## chalcopyrite BeSnAs2 (space group I-42d)
full matrix elements in PBEsol, on HSE06's bands results
mobility of holes computed using the full matrix elements: 710 cm²/Vs